r2SCAN predicts that MoSi2(110)/Si(111), H interstitial at the interface (0.49×10¹⁴ per cm²) (remark: an idealized interface; this method failed its lab check) has a change in the conduction-band Schottky barrier with dopant segregation (doped − undoped) of -0.05 eV.